Simulation summary

According to MACE-MPA-0 (machine-learned potential), VCo3 (P63/mmc) has a cell volume (Z = 6) of 263.1 Å³ and a volume per atom of 10.96 Å³.
At the LDA level, dysprosium gallium garnet (Ga5Dy3O12) shows a cell volume (160 atoms) of 1782 Å³.
At the vdW-DF3-opt2 level, tetragonal intermetallic BaSrMg2 (#123) shows a cell volume (4 atoms) of 150.7 Å³.
At the PBEsol level, cubic intermetallic Zr3In (#223) shows a cell volume (Z = 2) of 173.1 Å³ and a volume per atom of 21.64 Å³.